Calculated properties

Cs2NaTaTe3Se (Cm) by DFT-r2SCAN -> cell volume (Z = 2) 657.6 Å³
4H-ZnSe (P63mc) by PET-MAD-S 1.6 (machine-learned potential) -> cell volume 182.1 Å³, number of formula units Z 4, volume per atom 22.76 Å³
Hf6ReW2Pt3 (Cmmm) by DFT-r2SCAN -> cell volume (24 atoms) 430.7 Å³
Sr2BiNbO6 (I4/m) by SevenNet-l3i5 (machine-learned potential) -> cell volume (Z = 2) 305.8 Å³
Co3Ga2Al2 (R-3m) by DFT-r2SCAN -> cell volume (hexagonal axes) 270.7 Å³, number of atoms in the cell 21
Rb3NiO2 (P42/mnm) by r2SCAN+rVV10 -> cell volume 280.2 Å³, number of formula units Z 2
In7P6Sb (Cm) by PET-OMAD-S (machine-learned potential) -> cell volume 742.6 Å³, number of formula units Z 2
AgCu2PSe4 (I-42m) by DFT-PBEsol -> cell volume (16 atoms) 339.2 Å³, volume per atom 21.20 Å³
ScAgCuCd (F-43m) by DFT-HSE06 -> cell volume (Z = 4) 286.9 Å³, volume per atom 17.93 Å³
Zr2ZnIn3 (Cmmm) by r2SCAN+rVV10 -> cell volume 246.8 Å³, number of formula units Z 2
TaW3Si8 (C2/m) by DFT-r2SCAN -> cell volume 328.4 Å³, number of atoms in the cell 24
Ti4FeCo3 (P4/mmm) by PET-OMat-S (machine-learned potential) -> cell volume (Z = 1) 105.2 Å³, volume per atom 13.14 Å³
VTa2N3 (R32) by DFT (LDA) -> cell volume (hexagonal axes) 176.1 Å³, number of atoms in the cell 18
LaGa2Ge2 (P-3m1) by DFT-r2SCAN -> cell volume (Z = 1) 114.1 Å³, volume per atom 22.82 Å³
Nb2Mn4GeSi (P4/mmm) by DFT-PBEsol -> cell volume (8 atoms) 101.5 Å³
Cs2MnF5 (P4/mmm) by PET-OMat-S (machine-learned potential) (remark: not the ground state) -> cell volume 183.3 Å³, number of formula units Z 1
InGaAlSb3 (P3m1) by PET-OMat-S (machine-learned potential) -> cell volume 387.0 Å³, number of atoms in the cell 12, volume per atom 32.25 Å³
Sc2Au4Cd3 (P-3m1) by PET-MAD-S 1.6 (machine-learned potential) -> cell volume (Z = 1) 174.1 Å³, volume per atom 19.35 Å³
NiSnTe2 (R-3m) by WC -> cell volume (hexagonal axes, 12 atoms) 285.2 Å³
ScPtGe2As5 (C2/m) by r2SCAN+rVV10 -> cell volume (144 atoms) 3069 Å³
orthorhombic LaGaO3 (Pnma) by BLYP -> cell volume 254.2 Å³, number of atoms in the cell 20
MgSc2Rh (P4/mmm) by DFT-PBEsol -> cell volume 78.48 Å³, number of atoms in the cell 4
Mg3WN4 (Pmn21) by DFT-r2SCAN -> cell volume 205.4 Å³, number of formula units Z 2
RePt3 (I4/mmm) by optB86b-vdW -> cell volume 120.5 Å³, number of formula units Z 2
CuMgV2O6 (C2) by r2SCAN+U -> cell volume (80 atoms) 864.8 Å³
RbY(SeO3)2 (Pnma) by DFT-r2SCAN -> cell volume (Z = 4) 705.2 Å³
B1 YSe by r2SCAN+rVV10 -> cell volume 189.3 Å³, number of atoms in the cell 8, volume per atom 23.67 Å³
TlCr3O8 (C2/m) by r2SCAN+U -> cell volume (24 atoms) 365.3 Å³
RuV4TaO12 (Cmmm) by PET-OMat-S (machine-learned potential) -> cell volume 388.7 Å³, number of formula units Z 2
MgLaZn2Cd (I-4m2) by DFT-PBEsol -> cell volume (10 atoms) 217.0 Å³
Li2MnCl5 (I4/m) by r2SCAN+U+rVV10 -> cell volume (16 atoms) 325.4 Å³
NOCl (P21/c) by r2SCAN+rVV10 -> cell volume 219.2 Å³, number of formula units Z 4